Simulation summary

rVV10 run on Hf₃CuAl₃Si₂ (P6̄2m, No. 189) finished: formation energy = -0.5 eV/atom
DFT (r2SCAN) run on Hf5Au10Zn3In2 (I4/mmm) finished: formation energy = -0.5 eV/atom
r2SCAN+rVV10 run on Sr₂PdCuSb₂ (P6̄m2, No. 187) finished: formation energy = -0.9 eV/atom
r2SCAN+rVV10 run on RbHgScCl₆ (P3̄1c, No. 163) finished: formation energy = -1.9 eV/atom
DFT (r2SCAN) run on LaAg₃Ga (I4mm, No. 107) finished: formation energy = -0.3 eV/atom
DFT (LDA) run on MnCo₃Al₂ (P4/mmm, No. 123) (remark: doubtful: it includes the strain energy of another functional's geometry) finished: formation energy = -0.4 eV/atom
DFT (r2SCAN) run on TlBeAlO4 (Pnma) finished: formation energy = -2.3 eV/atom
DFT (LDA) run on Ta₂WAl (P4/mmm, No. 123) finished: formation energy = -0.1 eV/atom
r2SCAN+SOC run on Sc₂GaC (R3m, No. 160) finished: formation energy = -0.6 eV/atom
r2SCAN+rVV10 run on RbK₂AsCl₆ (R3, No. 146) finished: formation energy = -1.7 eV/atom
DFT (r2SCAN) run on Sr₂Pd₄AuGa₃ (P4̄m2, No. 115) finished: formation energy = -0.7 eV/atom
DFT-PBEsol run on NiAs-type ZrTe finished: formation energy = -0.9 eV/atom